As5 Cd2 La4 Pt2 in R-3m, rhombohedral | DFT-r2SCAN | volume of the conventional unit cell (hexagonal axes, Z = 3) 963.3 Å³
Ba1 Br6 La1 Na1 in P3, trigonal | DFT-HSE06 | cell volume V (9 atoms) 278.6 Å³
zirconium germanate (ZrGeO4) in I-4m2, tetragonal | DFT-r2SCAN | volume of the unit cell (12 atoms) 148.8 Å³
Hf1 O8 Ti2 Zr1 in Imm2, orthorhombic | DFT-PBEsol | volume of the conventional unit cell 275.0 Å³ | number of formula units Z 2
Cu4 Hf1 Ru1 in F-43m, cubic | PET-OMat-S (machine-learned potential) | conventional cell volume 321.7 Å³ | number of formula units Z 4 | volume per atom 13.40 Å³
In2 Sb1 Te2 in C2/m, monoclinic | r²SCAN+rVV10 | conventional cell volume (20 atoms) 648.0 Å³ | volume per atom 32.40 Å³
Rh5 Y1 in P6/mmm, hexagonal | DFT-r2SCAN | volume of the conventional unit cell 99.84 Å³ | number of formula units Z 1 | volume per atom 16.64 Å³
Sn2SSe3 in P3m1 | PBE+D3(BJ) | cell volume V 148.8 Å³ | number of formula units Z 1
Ca4 Cd1 Se6 Sr1 in C2/m, monoclinic | mBEEF | cell volume (24 atoms) 650.5 Å³
Hf3 N8 Sc5 in R-3m, rhombohedral | r²SCAN+rVV10 | unit cell volume (hexagonal axes) 545.3 Å³ | number of formula units Z 3 | volume per atom 11.36 Å³
Al1 Ga1 Te5 in I-4, tetragonal | DFT-r2SCAN | cell volume (Z = 2) 462.1 Å³
Hf2 Nb1 O8 W1 in Pm, monoclinic | DFT-r2SCAN | conventional cell volume (Z = 1) 145.1 Å³
Al1 Mg1 O4 Sc1 in C2/m, monoclinic | DFT-HSE06 | volume of the unit cell (Z = 4) 299.6 Å³
Pd1 V1 in Pmma, orthorhombic | HSE12 | unit cell volume 54.97 Å³ | number of formula units Z 2 | volume per atom 13.74 Å³
Zr2Ge3 in Pmmn | DFT-r2SCAN | unit-cell volume 742.0 Å³ | number of atoms in the cell 40
Al1 Ga3 P3 Sb1 in Amm2, orthorhombic | WC | cell volume V 358.6 Å³ | number of formula units Z 2 | volume per atom 22.41 Å³
F1 Sb1 Se2 Sr1 in P4/nmm, tetragonal | rev-vdW-DF2 | volume of the unit cell (Z = 2) 242.1 Å³ | volume per atom 24.21 Å³
hydrogen (H) in Cmmm, orthorhombic | r²SCAN+D3(BJ) (remark: doubtful) | volume of the conventional unit cell 54.37 Å³ | number of atoms in the cell 4 | volume per atom 13.59 Å³
Ge1 Hf2 N4 in Pm, monoclinic | PET-OMAD-S (machine-learned potential) | conventional cell volume (Z = 2) 205.9 Å³
thorium disulfide (ThS2) in P4/nmm, tetragonal | AM05 | conventional cell volume (Z = 2) 132.6 Å³
Pt2GeSi2 in P63/mmc | BEEF-vdW | conventional cell volume (Z = 2) 170.6 Å³
Ba2 Cu3 Lu1 O6 in P4/mmm, tetragonal | PW91 | unit cell volume 180.9 Å³ | number of atoms in the cell 12
Bi1 Cs1 Ge1 I6 in P312, trigonal | DFT-r2SCAN | cell volume (9 atoms) 463.8 Å³
As2 Ga3 In1 P2 in P3m1, trigonal | optB88-vdW | cell volume 192.0 Å³ | number of formula units Z 1
ordered ZnSe0.75S0.25 in Pm-3m, cubic | r²SCAN+rVV10 | volume of the unit cell (8 atoms) 143.4 Å³ | volume per atom 17.92 Å³
Ba5 Sb3 in P63/mcm, hexagonal | r²SCAN+rVV10 | unit cell volume (Z = 2) 678.2 Å³
Al2 As4 Ca3 in C2/c, monoclinic | r²SCAN+rVV10 | conventional cell volume 859.0 Å³ | number of atoms in the cell 36 | volume per atom 23.86 Å³
Ba1 O6 Pb2 Sr1 in P4/mmm, tetragonal | DFT-PBEsol | cell volume V 154.8 Å³ | number of formula units Z 1 | volume per atom 15.48 Å³
Br16 Ca5 Pb2 Sn1 in Cm, monoclinic | HSEsol | volume of the unit cell (48 atoms) 1697 Å³
Y5N in R-3m | DFT-PBEsol | conventional cell volume (hexagonal axes, 18 atoms) 460.2 Å³
K1 La1 O2 in R-3m, rhombohedral | DFT (LDA) | cell volume (hexagonal axes, Z = 3) 210.4 Å³
ordered Ge0.625Sn0.375 in R3m, rhombohedral | r²SCAN+rVV10 | unit-cell volume (hexagonal axes, 24 atoms) 648.4 Å³ | volume per atom 27.02 Å³